Computed values

Q: What does r2SCAN give for ScAgSn in F-43m?
A: The number of electrons in occupied 3d states per Sc atom is 1.8, the centroid of the occupied Sc 3d PDOS (EF = 0) is -2.10 eV, the number of electrons in occupied 4d states per Ag atom is 9.7, the centroid of the occupied Ag 4d PDOS (EF = 0) is -5.99 eV, the number of electrons in occupied 5s states per Sn atom is 1.5 and the centroid of the occupied Sn 5s PDOS (EF = 0) is -7.81 eV.

Task: estimate the MACE-MPA-0 (machine-learned potential) result for Mg2CdZnO4 in R3m.
Answer: softest optical mode frequency at q = 0 (negative if unstable) 90.54 cm^-1